formula & space group & functional & result \\
\hline
MgPdO3 & P21/c & HSE06 with independent particles, at long wavelengths & long-wavelength birefringence in the independent-particle approximation with HSE06 bands 0.042; static refractive index (HSE06, independent-particle approximation) 2.57 \\
hexagonal Er(OH)3 (erbium hydroxide) & No. 176 & r2SCAN meta-GGA & √⟨u²⟩ per Cartesian component for Er at 0 K 0.032 Å; √⟨u²⟩ per Cartesian component for O at 0 K 0.060 Å; √⟨u²⟩ per Cartesian component for H at 0 K 0.151 Å \\